Computed values

Ta2Sr3EuO9 (P-3m1, trigonal) | PBE+U | volume of the conventional unit cell (Z = 1): 234.9 Å³
In6P3AsSb2 (P3m1) | PET-OMat-S (machine-learned potential) | volume of the conventional unit cell: 362.6 Å³ | number of formula units Z: 1
InAl3AsPSb2 (Cm) | PET-MAD-S 1.6 (machine-learned potential) | volume of the conventional unit cell: 426.7 Å³ | number of formula units Z: 2
Pd5PtGe3 (Amm2) | DFT-PBEsol | volume of the conventional unit cell: 267.4 Å³ | number of formula units Z: 2 | volume per atom: 14.86 Å³